First-principles data

crystal, space group, theory, hole effective mass in the heaviest direction [m0], energy separation between the highest and second-highest valence bands at the VBM k-point [eV], closest approach in energy of the top valence band to the next lower band around the VBM [eV], depth of the highest opposite-spin valence state below the valence band maximum [eV]
monoclinic tin selenohypodiphosphate, "P21/c, No. 14", r2SCAN+rVV10, 2.80, 0.25, 0.00, 0.00